Calculated properties

With DFT (r2SCAN), we obtain for the Sc-Pd-Cu-Al compound ScPdCuAl (F-43m) a mean atoms-in-molecules (AIM) charge on Sc of 1.58 e, a mean atoms-in-molecules (AIM) charge on Pd of -1.78 e, a mean atoms-in-molecules (AIM) charge on Cu of -0.85 e and a mean atoms-in-molecules (AIM) charge on Al of 1.05 e. With r²SCAN+rVV10, we obtain for BaAg2Te2Se6 (P-1) a mean atoms-in-molecules (AIM) charge on Ag of 0.36 e, a mean atoms-in-molecules (AIM) charge on Ba of 1.45 e, a mean atoms-in-molecules (AIM) charge on Te of 0.80 e and a mean atoms-in-molecules (AIM) charge on Se of -0.63 e. With r²SCAN+rVV10, we obtain for Rb4N2Br3 (C2/c) a mean atoms-in-molecules (AIM) charge on Rb of 0.84 e, a mean atoms-in-molecules (AIM) charge on N of -0.42 e and a mean atoms-in-molecules (AIM) charge on Br of -0.84 e. Calculations on C2H8N4O4S2 (P-1) with r²SCAN+rVV10 yield a mean atoms-in-molecules (AIM) charge on C of 1.30 e, a mean atoms-in-molecules (AIM) charge on H of 0.52 e, a mean atoms-in-molecules (AIM) charge on O of -1.40 e, a mean atoms-in-molecules (AIM) charge on N of -1.31 e and a mean atoms-in-molecules (AIM) charge on S of 2.03 e. With r²SCAN+rVV10, we obtain for Rb2Se5 (P212121) a mean atoms-in-molecules (AIM) charge on Rb of 0.81 e and a mean atoms-in-molecules (AIM) charge on Se of -0.32 e. Calculations on cesium rubidium palladium fluoride (CsRb2PdF5) (P4/mbm) with DFT (r2SCAN) yield a mean atoms-in-molecules (AIM) charge on Cs of 0.91 e, a mean atoms-in-molecules (AIM) charge on Rb of 0.90 e, a mean atoms-in-molecules (AIM) charge on Pd of 1.04 e and a mean atoms-in-molecules (AIM) charge on F of -0.75 e. Calculations on strontium copper zinc fluoride (SrCuZn2F8) (Cmmm) with r²SCAN+U yield a mean atoms-in-molecules (AIM) charge on Sr of 1.72 e, a mean atoms-in-molecules (AIM) charge on Cu of 1.46 e, a mean atoms-in-molecules (AIM) charge on Zn of 1.52 e and a mean atoms-in-molecules (AIM) charge on F of -0.78 e. With DFT (r2SCAN), we obtain for ZrNiIn (Pmma) a mean atoms-in-molecules (AIM) charge on Zr of 1.48 e, a mean atoms-in-molecules (AIM) charge on Ni of -1.15 e and a mean atoms-in-molecules (AIM) charge on In of -0.33 e.